Simulation summary

MnCa$_5$Se$_6$ in No. 12 / HSE06 hybrid DFT / calculated direct band gap 3.20 eV
Sr$_3$Fe$_2$Se$_6$O$_{18}$ in No. 167 / HSE06 hybrid DFT / calculated direct band gap 3.50 eV
In2BP3O12 in P63/m, on the r2SCAN structure / LAK / calculated direct band gap 4.97 eV
U$_2$ScK$_3$S$_6$ in No. 12 / HSE06 hybrid DFT / calculated direct band gap 0.60 eV